First-principles data

Compound & Space group & Method & Remark & Result \\
\hline
Mg$_{2}$Rh$_{5}$GeP$_{2}$ & #127 & r2SCAN & - & unscreened Drude plasma frequency ħω_p 4.40 eV; minimum Drude plasma frequency over polarization directions 2.93 eV; lowest plasmon energy ħω_pl 19.90 eV; negative of the ratio of the real to the imaginary part of the permittivity at 633 nm 0.05; solar absorptance of an opaque sample 44 %; light transmittance τ$_{v}$ of a 10 nm layer 31 % \\
PrNi$_{5}$ & #191 & rVV10 & 4f moments left out & spin moment per Ni atom 0.37 μB \\
GaP0.25Sb0.75/GaSb on GaSb(001) & - & HSE06 with spin–orbit coupling & - & conduction-band offset (GaSb minus GaP$_{0.25}$Sb$_{0.75}$) 0.217 eV; valence-band offset (GaP$_{0.25}$Sb$_{0.75}$ minus GaSb) -0.0266 eV; calculated bandgap of GaP$_{0.25}$Sb$_{0.75}$ 0.399 eV; calculated bandgap of GaSb 0.589 eV \\
NiSn & #194 & r²SCAN, quasi-harmonic to first order & - & direction-averaged linear expansion coefficient α$_{L}$(300 K) computed with the r2SCAN functional 11.5 ppm/K; r2SCAN average linear TEC in the range 300–1000 K 12.1 ppm/K; thermodynamic Gruneisen parameter γ$_{th}$ at room temperature from the r2SCAN meta-GGA 1.81; constant-volume thermal pressure coefficient at room temperature from the r2SCAN functional 4.22 MPa/K \\